Calculated properties

Within r2SCAN+U and PBEsol+U, orthorhombic cerium chromium sulfide CeCrS$_{3}$ (Pnma) is found to have a strongest infrared line of 239 cm-1, a strongest infrared line's intensity of 415 km/mol, a total infrared intensity of 2431 km/mol and a highest polar longitudinal frequency of 377 cm-1.
Within DFT-HSE06, Zr$_{2}$GeC MAX phase is found to have a calculated band gap of 0.00 eV.
The (100) face of K₂O₄OsRb (I4̄m2) (6.3-Å-thick slab) was studied in DFT-HSE06 (remark: doubtful: it includes the strain energy of another functional's geometry), where its surface energy equals 0.32 J/m2.
RaSr2Bi2 (P-3m1) was studied in r2SCAN+rVV10, where its energy above hull equals 0.0 meV/atom, its cohesive energy equals 3.22 eV/atom, its density equals 5.96 g/cm³ and its formation energy with spin-orbit coupling equals -1.077 eV/atom.
Within r2SCAN+rVV10, orthorhombic dirubidium trisulfide (Cmc2$_{1}$) (temperature: 300 K) is found to have a cubic forces at classical thermal displacements percent of harmonic of 25, a four phonon percent of heat carrying phonons scattering of 11 and a tunnelling percent of conductivity of 13.
Within r2SCAN+rVV10, monoclinic barium lead sulfide BaPb$_{5}$S$_{6}$ (C2/m) is found to have an electron mass (at 14° from c) of 0.20 m_e, an electron mass (along b) of 0.26 m_e and an electron mass (at 14° from the normal to the bc plane) of 0.34 m_e.
trigonal manganese rhodium iridium oxide MnRhIrO$_{6}$ (P-31c) was studied in r2SCAN+U, where its states at the Fermi level per eV per atom of its element (Mn 3d) equals 0.39, its states at the Fermi level per eV per atom of its element (Rh 4d) equals 0.74, its states at the Fermi level per eV per atom of its element (Ir 5d) equals 0.42 and its states at the Fermi level per eV per atom of its element (O 2p) equals 0.22.
Within PET-OMat-S (machine-learned potential), monoclinic ordered MgGeP$_{0.5}$SbAs$_{0.5}$ (C2) is found to have a volume of 27.9 Å³/atom.
hexagonal hafnium germanide Hf$_{5}$Ge$_{3}$ (P6$_{3}$/mcm) was studied in DFT-r2SCAN, where its mean linear thermal expansion (1000 K) equals 8.3 ppm/K and its mean linear thermal expansion (1300 K) equals 8.3 ppm/K.
Within r2SCAN+rVV10 with HSE06 band edges, tetragonal Sm$_{2}$O$_{2}$Te(101) with a trigonal La$_{2}$O$_{3}$(0001) overlayer, coincidence cell 2 (remark: 4f levels left out) is found to have a valence offset (film less substrate) of -2.51 eV and a conduction offset (film less substrate) of 0.741 eV.
Within DFT-HSE06, copper incorporated on the silver sublattice ($\mathrm{Cu_{Ag}}$) in monoclinic Ag$_{2}$HgSnSe$_{2}$Te$_{2}$ (C2) (1 of 8 replaced) is found to have a calculated widest gap near the Fermi level of 0.398 eV and a calculated gap between filled and empty levels of 0.398 eV.
Within DFT-r2SCAN, rhombohedral ordered Hg$_{0.25}$Mg$_{0.75}$S (R3m) is found to have a lowest optical phonon at the zone centre (negative if imaginary) of 30.31 cm⁻¹, a mean electronic relative permittivity of 4.660 and a long-wavelength refractive index (mean over directions) of 2.159.
Within r2SCAN+DMFT on the frontier bands at 600 K, paramagnetic, MgV2O4 (I41/a) (bands: r2scan, kelvin: 600) is found to have a gap of the paramagnet by DMFT on the frontier bands of 2 eV and a lasting local moment by DMFT on the frontier bands of 2 μB.
Within DFT-r2SCAN, tetragonal Ti-Ag compound Ti$_{4}$Ag$_{3}$ (I4/mmm) is found to have a plasma frequency of 4.00 eV, a rms Fermi velocity of 4.55 ×10⁵ m/s, a resistivity times mean free path of 15.7 ×10⁻¹⁶ Ω m², a lowest plasma frequency of 3.89 eV, a highest plasma frequency of 4.20 eV and a resistivity times mean free path along best axis of 13.1 ×10⁻¹⁶ Ω m².
Within DFT-r2SCAN, cubic hafnium aluminum nitride Hf$_{6}$Al$_{2}$N (Fm-3m) is found to have a phonon-limited resistivity at 300 K of 230.0 μΩ cm.
Within DFT-HSE06, tetragonal ordered Ba$_{0.5}$Sr$_{0.5}$TaO$_{3}$ (P4/mmm) is found to have a lowest optical phonon at the zone centre (negative if imaginary) of 78.49 cm⁻¹.